First-principles data

HSE06+D3 predicts that TlSe [I4/mcm] has a total spin moment of 0.00 μB/formula unit.

DFT-r2SCAN predicts that Cs3CuTiSe4 [#13] has a magnetic moment per formula unit of 0.00 μB.

r2SCAN+rVV10 predicts that NaInSn2 [#19] has a net moment per formula unit of 0.00 μB.

r2SCAN+U+rVV10 gives Cs2CuMnI6 [I4/mmm] a magnetic moment per formula unit of 4.0 μB.

OFR2 gives HfVPtS6 [P3m1] (remark: another spin order may be lower) a net moment of 1.04 μB/formula unit.

DFT-r2SCAN predicts that La3Cu2In3 [Cmcm] has a magnetic moment of 0.00 μB per formula unit.

r2SCANh gives Rb4SnO4 [P-1] a total spin moment of 0.00 μB/formula unit.

DFT-HSE06 gives Al4Si3O12 [Pmma] a M_tot per f.u. of 0.00 Bohr magnetons.

r2SCAN+rVV10 predicts that Zn2GeSe4 [#82] has a magnetic moment of 0.00 μB per formula unit.

DFT-HSE06 gives NiO [#194] a net moment per formula unit of 0.00 μB.

DFT-HSE06 predicts that Sr2NiMoO6 [C2/m] has a total magnetic moment of 0.00 μB per formula unit.

r2SCAN+D3(BJ)-ATM predicts that VHfS4 [#10] has a total spin moment of 1.02 μB/formula unit.

DFT-r2SCAN predicts that Mg2Pt5Ge [#55] has a magnetic moment per formula unit of 0.00 μB.

rVV10 gives A15 Cr3Ga a net moment of 0.00 μB/formula unit.

rev-vdW-DF2 gives Ge2Sb2Te3 [#166] a total spin moment per formula unit of 0.00 μB.

DFT-r2SCAN gives Ce2PbH2 [#139] a magnetic moment of 0.00 μB per formula unit.

DFT-r2SCAN predicts that H-LaBO3 [P21/m] has a magnetic moment of 0.00 μB/formula unit.

DFT-r2SCAN gives gamma-CuBr a total magnetic moment of 0.00 μB per formula unit.

r2SCAN+rVV10 gives MnP-type ZrTe a magnetic moment of 0.00 μB/formula unit.

DFT-r2SCAN predicts that VNi2AlO6 [#146] (remark: another spin order may be lower) has a total magnetic moment of 4.0 μB per formula unit.

DFT-r2SCAN gives Mg3TaO5 [#12] a magnetic moment of 0.00 μB/formula unit.

MS-B86bl predicts that AmP [Fm-3m] has a magnetic moment of 6.0 μB/formula unit.

DFT-r2SCAN predicts that RbNbO3 [#9] has a net moment of 0.00 μB/formula unit.

DFT-r2SCAN gives NdCoC2 [#38] (remark: 4f moments left out) a total spin moment of 0.00 μB/formula unit.

r2SCAN+rVV10 predicts that Tl2CaSnS3 [#160] has a net magnetic moment of 0.00 μB per formula unit.

r2SCAN+rVV10 predicts that CrI2 [#163] has a magnetic moment of 4.00 μB/formula unit.

DFT-HSE06 gives CaTi2SnO6 [#38] a net moment per formula unit of 0.00 μB.

r2SCAN+rVV10 gives Ba3SeO6 [R-3] a total spin moment of 0.00 μB per formula unit.

DFT-r2SCAN gives Sr5Ni2BiO10 [#139] a magnetic moment per formula unit of 1.04 μB.

DFT-r2SCAN gives Ra2GdAg5S6 [#12] a net magnetic moment of 0.00 μB per formula unit.

r2SCANh predicts that shandite-type Ni3Sn2S2 [R-3m] has a total spin moment of 0.00 μB per formula unit.

DFT-PBE predicts that WMn [#65] (remark: another spin order may be lower) has a magnetic moment per formula unit of 1.33 μB.